| crystal | symmetry | functional | result |
|---|---|---|---|
| CsCrCl₃ | C2/c, No. 15 | r2SCAN+U+rVV10 | EFG V_zz (Cs) 4.51 ×10²¹ V/m²; EFG asymmetry parameter η at the Cs site 0.01; magnitude of the Cs quadrupole coupling constant 0.374 MHz; position of the highest-frequency peak in the cesium NQR spectrum 0.080 MHz; EFG V_zz (Cr) -6.88 ×10²¹ V/m²; EFG asymmetry parameter η at the Cr site 0.38 |
| RbCuHgSe2 | P2/c | r2SCAN+rVV10 | EFG V_zz (Rb) 2.69 ×10²¹ V/m²; EFG asymmetry parameter η at the Rb site 0.20; magnitude of the Rb quadrupole coupling constant 8.67 MHz; position of the highest-frequency peak in the rubidium NQR spectrum 4.36 MHz; EFG V_zz (Cu) -8.96 ×10²¹ V/m²; EFG asymmetry parameter η at the Cu site 0.41 |
| AgBiSe₃ | Cmcm, No. 63 | r2SCAN+rVV10 | EFG V_zz (Ag) -6.79 ×10²¹ V/m²; EFG asymmetry parameter η at the Ag site 0.08; EFG V_zz (Bi) -21.1 ×10²¹ V/m²; EFG asymmetry parameter η at the Bi site 0.01; magnitude of the Bi quadrupole coupling constant 215 MHz; position of the highest-frequency peak in the bismuth NQR spectrum 35.8 MHz |
| CaU₂Si₂O₁₀(OH)₂·5H₂O | P2₁, No. 4 | r2SCAN | EFG V_zz (Ca) -0.54 ×10²¹ V/m²; EFG asymmetry parameter η at the Ca site 0.98; magnitude of the Ca quadrupole coupling constant 0.529 MHz; position of the highest-frequency peak in the calcium NQR spectrum 0.102 MHz |
| La₃GdZr₄O₁₄ | R3̄m, No. 166 | r2SCAN | EFG V_zz (La) -13.8 ×10²¹ V/m²; EFG asymmetry parameter η at the La site 0.11; magnitude of the La quadrupole coupling constant 69.0 MHz; position of the highest-frequency peak in the lanthanum NQR spectrum 14.8 MHz; EFG V_zz (Gd) -28.3 ×10²¹ V/m²; EFG asymmetry parameter η at the Gd site 0.00 |
| SrLuAuSe3 | P21/m | r2SCAN+rVV10 | EFG V_zz (Sr) 2.83 ×10²¹ V/m²; EFG asymmetry parameter η at the Sr site 0.68; magnitude of the Sr quadrupole coupling constant 20.9 MHz; position of the highest-frequency peak in the strontium NQR spectrum 3.34 MHz; EFG V_zz (Lu) -4.92 ×10²¹ V/m²; EFG asymmetry parameter η at the Lu site 0.92 |
| Zr₄FeAg | P4/mcc, No. 124 | r2SCAN | EFG V_zz (Zr) 7.67 ×10²¹ V/m²; EFG asymmetry parameter η at the Zr site 0.33; magnitude of the Zr quadrupole coupling constant 32.6 MHz; position of the highest-frequency peak in the zirconium NQR spectrum 9.59 MHz; EFG V_zz (Fe) -3.33 ×10²¹ V/m²; EFG asymmetry parameter η at the Fe site 0.00 |
| Pd₅Ag | Pmmn, No. 59 | r2SCAN | EFG V_zz (Ag) -0.23 ×10²¹ V/m²; EFG asymmetry parameter η at the Ag site 0.39 |
| Fe3Ni2Rh | Cmmm | r2SCAN | EFG V_zz (Rh) 1.67 ×10²¹ V/m²; EFG asymmetry parameter η at the Rh site 0.02 |
| Ta₄Nb₄Au | I4/mmm, No. 139 | r2SCAN | EFG V_zz (Nb) 6.67 ×10²¹ V/m²; EFG asymmetry parameter η at the Nb site 0.28 |
| AlTe | P6₃/mmc, No. 194 | r2SCAN+rVV10 | EFG V_zz (Al) -3.37 ×10²¹ V/m²; EFG asymmetry parameter η at the Al site 0.00; magnitude of the Al quadrupole coupling constant 12.0 MHz; position of the highest-frequency peak in the aluminum NQR spectrum 3.59 MHz; EFG V_zz (Te) -13.5 ×10²¹ V/m²; EFG asymmetry parameter η at the Te site 0.00 |
| LiCaBiF₆ | P3̄1c, No. 163 | r2SCAN | EFG V_zz (F) 5.43 ×10²¹ V/m²; EFG asymmetry parameter η at the F site 0.41 |
| Ca₂SeBr₂ | P3̄m1, No. 164 | r2SCAN+rVV10 | EFG V_zz (Ca) 0.38 ×10²¹ V/m²; EFG asymmetry parameter η at the Ca site 0.00; magnitude of the Ca quadrupole coupling constant 0.371 MHz; position of the highest-frequency peak in the calcium NQR spectrum 0.080 MHz; EFG V_zz (Se) -0.94 ×10²¹ V/m²; EFG asymmetry parameter η at the Se site 0.00 |
| Ca8RhAu2 | C2/m | r2SCAN | EFG V_zz (Rh) -2.61 ×10²¹ V/m² |
| Na₃HoSi₂O₇ | P6₃/m, No. 176 | r2SCAN | EFG V_zz (Si) 2.71 ×10²¹ V/m²; EFG asymmetry parameter η at the Si site 0.32 |
| SiAsSe₃ | R3̄, No. 148 | r2SCAN+rVV10 | EFG V_zz (Se) -31.7 ×10²¹ V/m²; EFG asymmetry parameter η at the Se site 0.66 |
| CoNi₅ | Cmmm, No. 65 | r2SCAN | EFG V_zz (Co) 2.52 ×10²¹ V/m²; EFG asymmetry parameter η at the Co site 0.42; magnitude of the Co quadrupole coupling constant 25.6 MHz; position of the highest-frequency peak in the cobalt NQR spectrum 5.39 MHz |
| Sr₂V₃O₈(OH) | P2₁/m, No. 11 | r2SCAN+U | EFG V_zz (H) 2.97 ×10²¹ V/m²; EFG asymmetry parameter η at the H site 0.02; magnitude of the H quadrupole coupling constant 0.205 MHz; position of the highest-frequency peak in the hydrogen NQR spectrum 0.155 MHz |
| CaAgScTe₃ | C2/m, No. 12 | r2SCAN+rVV10 | EFG V_zz (Sc) 1.04 ×10²¹ V/m²; EFG asymmetry parameter η at the Sc site 0.33; magnitude of the Sc quadrupole coupling constant 5.51 MHz; position of the highest-frequency peak in the scandium NQR spectrum 1.17 MHz |
| BaTeO₃ | P2₁/m, No. 11 | r2SCAN | EFG V_zz (Ba) -6.79 ×10²¹ V/m²; EFG asymmetry parameter η at the Ba site 0.22; magnitude of the Ba quadrupole coupling constant 38.8 MHz; position of the highest-frequency peak in the barium NQR spectrum 19.5 MHz; EFG V_zz (Te) -42.4 ×10²¹ V/m²; EFG asymmetry parameter η at the Te site 0.02 |
| RhPt₃ | Cmmm, No. 65 | r2SCAN | EFG V_zz (Rh) 1.25 ×10²¹ V/m²; EFG asymmetry parameter η at the Rh site 0.44 |
| Rh2PdGe2 | P4/mbm | r2SCAN | EFG V_zz (Ge) -7.14 ×10²¹ V/m²; EFG asymmetry parameter η at the Ge site 0.95; magnitude of the Ge quadrupole coupling constant 33.9 MHz; position of the highest-frequency peak in the germanium NQR spectrum 5.21 MHz |
| Mg₂RhAu₃ | Pm, No. 6 | r2SCAN | EFG V_zz (Rh) -1.62 ×10²¹ V/m² |
| PdGa₂Al | Cmcm, No. 63 | r2SCAN | EFG V_zz (Pd) 4.18 ×10²¹ V/m²; EFG asymmetry parameter η at the Pd site 0.03; magnitude of the Pd quadrupole coupling constant 66.8 MHz; position of the highest-frequency peak in the palladium NQR spectrum 20.0 MHz; EFG V_zz (Ga) 1.55 ×10²¹ V/m²; EFG asymmetry parameter η at the Ga site 0.52 |
| W₄Rh₅Zn | P4/mmm, No. 123 | r2SCAN | EFG V_zz (Zn) 0.46 ×10²¹ V/m²; EFG asymmetry parameter η at the Zn site 0.00; magnitude of the Zn quadrupole coupling constant 1.36 MHz; position of the highest-frequency peak in the zinc NQR spectrum 0.408 MHz |
| YScHf | Cmcm, No. 63 | r2SCAN | EFG V_zz (Y) 7.06 ×10²¹ V/m²; EFG asymmetry parameter η at the Y site 0.17; EFG V_zz (Sc) 1.04 ×10²¹ V/m²; EFG asymmetry parameter η at the Sc site 0.81; magnitude of the Sc quadrupole coupling constant 5.52 MHz; position of the highest-frequency peak in the scandium NQR spectrum 1.10 MHz |
| Tl₂HfSb₂O₆ | C2/m, No. 12 | r2SCAN+rVV10 | EFG V_zz (Sb) -27.7 ×10²¹ V/m²; EFG asymmetry parameter η at the Sb site 0.18; magnitude of the Sb quadrupole coupling constant 364 MHz; position of the highest-frequency peak in the antimony NQR spectrum 108 MHz |
| RuOsSb4 | P2/m | r2SCAN | EFG V_zz (Ru) 14.9 ×10²¹ V/m²; EFG asymmetry parameter η at the Ru site 0.77; magnitude of the Ru quadrupole coupling constant 166 MHz; position of the highest-frequency peak in the ruthenium NQR spectrum 45.6 MHz |
| Ti₃CSe₃ | P2₁/m, No. 11 | r2SCAN | EFG V_zz (C) -0.43 ×10²¹ V/m²; EFG asymmetry parameter η at the C site 0.29 |
| YMn₅Al₇ | Cm, No. 8 | r2SCAN | EFG V_zz (Y) 3.18 ×10²¹ V/m²; EFG asymmetry parameter η at the Y site 0.39 |
| C₁₅H₁₁BrO₃S | P1̄, No. 2 | r2SCAN+rVV10 | EFG V_zz (S) 2.88 ×10²¹ V/m²; EFG asymmetry parameter η at the S site 0.15; magnitude of the S quadrupole coupling constant 4.84 MHz; position of the highest-frequency peak in the sulfur NQR spectrum 2.43 MHz; EFG V_zz (Br) 81.8 ×10²¹ V/m²; EFG asymmetry parameter η at the Br site 0.12 |
| ScZrIr | Pnma, No. 62 | r2SCAN | EFG V_zz (Sc) -1.60 ×10²¹ V/m²; EFG asymmetry parameter η at the Sc site 0.17; magnitude of the Sc quadrupole coupling constant 8.49 MHz; position of the highest-frequency peak in the scandium NQR spectrum 1.81 MHz; EFG V_zz (Zr) -2.88 ×10²¹ V/m²; EFG asymmetry parameter η at the Zr site 0.72 |